Computed values

We ran r²SCAN on Sr4Ta2O9 (P-3c1) and found that its depth of the self-trapped electron's level is 1.94 eV and its electron self-trapping energy is 0.50 eV.